Calculated properties

RbCd$_4$P$_2$As (space group R$\bar{3}$m), ε$_{biax}$ = +1% in the (0001) plane | BEEF-vdW | frequency of the lowest Γ-point optical mode (negative values denote imaginary frequencies) 33.83 cm-1
Sc$_2$Ni$_3$RhSi$_4$ (space group P$\bar{4}$m2) | r²SCAN | Sc 3d PDOS at E$_F$ (states/eV/Sc atom) 0.64 | Ni 3d PDOS at E$_F$ (states/eV/Ni atom) 0.30 | Rh 4d PDOS at E$_F$ (states/eV/Rh atom) 0.41 | Si 3p PDOS at E$_F$ (states/eV/Si atom) 0.24